DFT results

formula  symmetry  system  method  remark  result
AuBaAs  P6₃/mmc  -  r²SCAN+rVV10  -  mean Bader charge on barium atoms 1.37 e; mean Bader charge on gold atoms -0.62 e; mean Bader charge on arsenic atoms -0.74 e
CmSbS  P4/nmm  -  r²SCAN  -  average volume per atom 24.7 Å³ per atom
ZrTaCr₂C₄  P2/m  using the Cr₂TaNbC₄ cell parameters  r²SCAN  -  compression modulus 288 GPa
Ba7Pd(BO3)6  R-3  electrons  HSE06 + spin-orbit coupling  The electrons are so heavy that they may hop rather than move in bands, which the calculation assumes  300 K Seebeck coefficient when doped to 1e+18 carriers per cubic centimeter -777 uV/K; 300 K Seebeck coefficient when doped to 1e+19 carriers per cubic centimeter -578 uV/K; 300 K Seebeck coefficient when doped to 1e+20 carriers per cubic centimeter -379 uV/K; 300 K Seebeck coefficient when doped to 1e+21 carriers per cubic centimeter -174 uV/K
Ac₂O₃  P3̄m1  -  r²SCAN  -  mean Bader charge on actinium atoms 2.21 e; mean Bader charge on oxygen atoms -1.47 e
GaCrV₆  Amm2  -  r²SCAN + spin-orbit coupling  -  orbital magnetic moment of chromium with spins along c -0.008 Bohr magnetons; orbital moment μL of Cr for b-axis magnetisation -0.007 Bohr magnetons
Ru₂Ta₃Nb  Amm2  -  LDA  -  density of states N(E) averaged over approximately EF ± 0.4 eV 0.818 states/eV per atom
ZnCd₄Se₅  R3m  point defect V_Cd, site 3a: 0 0 0.2  HSE06  -  (2+/0) thermodynamic transition level above the valence band edge 0.50 eV; (2+/0) thermodynamic transition level below the conduction band edge 1.07 eV; (0/-) thermodynamic transition level above the valence band edge 0.54 eV; (0/-) thermodynamic transition level below the conduction band edge 1.03 eV; (-/2-) thermodynamic transition level above the valence band edge 0.72 eV; (-/2-) thermodynamic transition level below the conduction band edge 0.84 eV
CrS  P4₂/mmc  -  r²SCAN  -  net magnetic moment μ 0.00 μB per atom
HfCu₂Se₃  P2₁/m  -  HSE06  -  computed Eg (monolayer) 1.16 eV
PtNa₂H₆  Fm3̄m  point defect V_H  DD-RSH-CAM  -  (+/0) thermodynamic transition level above the valence band edge 3.39 eV; (+/0) thermodynamic transition level below the conduction band edge 2.67 eV; (0/-) thermodynamic transition level above the valence band edge 4.74 eV; (0/-) thermodynamic transition level below the conduction band edge 1.31 eV
TaCu₂RbTe₄  Ama2  -  r²SCAN+rVV10 and r²SCAN  signs depend on the cell's orientation  piezoelectric tensor component e15 0.13 C/m2; piezoelectric tensor component e24 0.05 C/m2; piezoelectric tensor component e31 -0.01 C/m2; piezoelectric tensor component e32 0.03 C/m2; piezoelectric tensor component e33 0.09 C/m2
Cu₃Pt₃Ti₂  R32  point defect Zn_Pt, substituted fraction x = 1/12  GGA-PBEsol  -  substitutional energy 0.87 eV
MnHfGe  P4/nmm  -  r²SCAN  -  compression modulus 81 GPa
C₁₃H₁₃NO₆  P1̄  -  r²SCAN+rVV10  -  electron occupation of the 2p subshell per carbon atom 2.7; centre of gravity of the occupied C 2p states with respect to the top of the valence band -4.86 eV; electron occupation of the 1s subshell per hydrogen atom 0.7; centre of gravity of the occupied H 1s states with respect to the top of the valence band -5.18 eV; electron occupation of the 2p subshell per oxygen atom 4.4; centre of gravity of the occupied O 2p states with respect to the top of the valence band -3.61 eV
PbFeO₄B  Pnma  at T = 300 K  r²SCAN+U  -  third-order anharmonic force in classically sampled thermal configurations as a percent of the harmonic force 14; percent of heat-carrying phonon scattering due to four-phonon processes 8; percentage of lattice thermal conductivity from wave-like tunnelling 11